Calculated properties

When MgMn3STe3 in Amm2 is calculated with r²SCAN (remark: not the ground state), the unit cell volume (16 atoms) is 476.1 Å³ and the volume per atom is 29.76 Å³.
We ran r²SCAN on InAlSb2 (indium aluminum antimonide) in P3m1 and found that its unit cell volume is 128.8 Å³ and its number of atoms in the cell is 4.
When Cd3HgS2Se2 in R3m is calculated with HSE, the unit-cell volume (hexagonal axes, 24 atoms) is 656.6 Å³ and the volume per atom is 27.36 Å³.
We ran r²SCAN on the Sr-Mg-Cu-Zn compound SrMgCu2Zn in Imm2 and found that its conventional cell volume is 201.2 Å³ and its number of atoms in the cell is 10.
When La2GaGe2 (lanthanum gallium germanide) in C2/m is calculated with r2SCAN+rVV10, the unit cell volume (20 atoms) is 499.2 Å³.
We ran r2SCAN+U+rVV10 on K3MoCl5 in Cmcm and found that its cell volume (Z = 4) is 960.5 Å³.
We ran GGA-PBEsol on ZrTiCo2Ge2 in Pmn21 and found that its volume of the conventional unit cell (12 atoms) is 171.0 Å³ and its volume per atom is 14.25 Å³.
We ran rVV10 on C4Br2F6Te in C2/c and found that its volume of the unit cell (52 atoms) is 942.3 Å³.